DFT results

Crystal & Symmetry & Case & expt. & Theory & Remark & Result \\
\hline
SrCo3(CO3)4 & R3 & - & - & r²SCAN+U & - & rms displacement at 298 K (Sr, c) 0.100 Å; rms displacement at 298 K (Sr, perpendicular to c) 0.102 Å; rms displacement at 298 K (Co, c) 0.091 Å; rms displacement at 298 K (Co, perpendicular to c) 0.081 Å; rms displacement at 298 K (C, c) 0.095 Å; rms displacement at 298 K (C, perpendicular to c) 0.081 Å \\
orthorhombic HgBeS$_{2}$ & No. 33 & Co$_{\mathrm{Hg}}$ defect & - & r²SCAN with HSE06 band edges & further charges may be stable & unpaired electrons (charge +1) 4; unpaired electrons (charge 0) 3; unpaired electrons (charge -1) 2 \\
TiTaN2 & P-3m1 & - & - & DFT-PBEsol & - & bulk modulus 312 GPa \\
tetragonal LaMg$_{2}$Ni$_{2}$ & No. 139 & - & - & DFT-r2SCAN & - & volume 19.5 Å³/atom \\
orthorhombic BaAg$_{2}$SnS$_{4}$ & No. 23 & -3.6% uniaxial strain parallel to [010] & - & DFT-PBEsol & - & lowest optical phonon at the zone centre (negative if imaginary) 44.36 cm⁻¹ \\
rhombohedral Ba$_{3}$Y$_{4}$O$_{9}$ & No. 146 & +2% (10$\bar{1}$0) biaxial strain & - & DFT-PBEsol & doubtful & hole mass (harmonic mean over directions) 1.421 m_e \\
trigonal PtTeSe & No. 156 & - & - & r²SCAN+rVV10 & - & elastic constant (C11) 174 GPa; elastic constant (C12) 58.2 GPa; elastic constant (C13) 36.4 GPa; elastic constant (C33) 46.1 GPa; elastic constant (C44) 33.2 GPa; elastic constant (C14) -20.4 GPa \\
monoclinic K$_{3}$YPu$_{2}$S$_{6}$ & No. 12 & - & - & r²SCAN+rVV10 & - & electrons per atom (filled shells, S 3p) 4.8; band centre from the valence band top (filled shells, S 3p) -2.78 eV \\
FeCo2 & P4/mmm & - & - & DFT-r2SCAN & - & largest atomic moment 3.02 μB; magnetisation 2.29 T; size of the spin polarisation at Fermi level 63 %; lead of parallel spins over the best other order 278 meV per magnetic atom \\
a-Ga$_{9}$Se$_{82}$S$_{9}$ & - & - & - & r²SCAN+rVV10 & a learned potential made the glass & harmonic heat capacity (500 K) 0.331 J/(g K); harmonic heat capacity (600 K) 0.333 J/(g K) \\
tetragonal MoNi$_{2}$Si$_{2}$ & No. 127 & - & - & DFT-r2SCAN & - & nearest neighbours (Ni–Si) 2.36 Å; nearest neighbours (Mo–Si) 2.57 Å \\
tetragonal Au$_{2}$NiIn & No. 139 & - & - & DFT-HSE06 & - & lowest optical phonon at the zone centre (negative if imaginary) 68.23 cm⁻¹ \\
trigonal InGaAlSb$_{3}$ & No. 156 & neutral F$_{\mathrm{i}}$ defect, supercell of 36 atoms & - & DFT-r2SCAN & - & largest shift of a host atom 0.651 Å \\
Na3BO3 & P63/m & - & - & DFT-r2SCAN & - & bulk modulus 55 GPa \\
hcp chromium(I) hydride & - & - & - & rVV10 & - & isotropic shear modulus 157 GPa; isotropic Young's modulus 387 GPa; isotropic Poisson's ratio 0.236; elastic constant C11 427 GPa; elastic constant C12 164 GPa; elastic constant C13 141 GPa \\
PdCu3Ga8 & Pm-3m & - & - & DFT-r2SCAN & - & nearest neighbours (Cu–Ga) 2.49 Å; nearest neighbours (Pd–Ga) 2.56 Å \\
orthorhombic HfFeZn$_{2}$ & No. 63 & - & - & DFT-r2SCAN & - & electrons per atom (filled shells, Hf 5d) 3.5; band centre from the Fermi level (filled shells, Hf 5d) -2.07 eV; electrons per atom (filled shells, Fe 3d) 6.8; band centre from the Fermi level (filled shells, Fe 3d) -2.47 eV; electrons per atom (filled shells, Zn 3d) 9.9; band centre from the Fermi level (filled shells, Zn 3d) -7.38 eV \\
orthorhombic PbSnSe$_{2}$ & No. 38 & - & - & DFT-r2SCAN & - & calculated smallest direct gap 0.833 eV \\
Sc16ZnGa7Al8 & Fm-3m & - & - & DFT-r2SCAN & - & shear modulus 39 GPa; Young's modulus 101 GPa \\
orthorhombic MgZr$_{2}$ & No. 63 & - & - & DFT-r2SCAN & - & states at the Fermi level 0.69 per eV per atom \\
PtO & P42/m & - & PtO (P42/mmc): density = 14.1 g/cm³ & DFT-r2SCAN & - & lattice constant a 5.768 Å; lattice constant c 5.847 Å; density 14.41 g/cm³; mean distance to the nearest neighbour 2.067 Å; shortest distance from Pt to another atom 2.055 Å \\
CaSb2Te4 & R-3m & temperature: 600, bands: hse06, carriers: holes, doping: 19 & - & r²SCAN's bands fitted to HSE06's (with spin-orbit coupling) & - & band gap of the bands used, in HSE06 with spin-orbit coupling 0.54 eV \\
rhombohedral BaPb$_{2}$Sb$_{2}$ & No. 166 & - & - & r²SCAN+rVV10 & - & field gradient Vzz (Ba) 0.10 ×10²¹ V/m²; field gradient's asymmetry (Ba) 0.00; quadrupole coupling size (Ba) 0.599 MHz; highest NQR line (Ba) 0.299 MHz; field gradient Vzz (Pb) -2.63 ×10²¹ V/m²; field gradient's asymmetry (Pb) 0.00 \\
CuNb2Se6 & C2/m & sheet, 1 layer & - & r²SCAN+D3(BJ) & - & cleavage energy 0.43 J/m2 \\